Computed values

Li on Ca's site in CaGeO3 perovskite (space group Pnma) was studied in r²SCAN with HSE06 band edges, where its trap level Et − Ev (0/-1) equals 0.91 eV and its trap depth Ec − Et (0/-1) equals 2.98 eV.
CsRbSnTe3 (space group P-1) was studied in r²SCAN+rVV10, where its effective mass of electrons equals 1.30 mₑ.